NiCu2GeP4 [P1] by r2SCAN+rVV10 -> total magnetic moment 0.00 μB/formula unit
BiGeTe3 [R-3] by r2SCAN+rVV10 -> total magnetic moment 0.00 μB per formula unit
Li4Fe3CoO8 [R-3m] by LDA (remark: other calculations of this phase find no net moment) -> magnetic moment 3.00 μB/formula unit
tetragonal pentatantalum trisilicide by r²SCAN -> total spin moment 0.00 μB per formula unit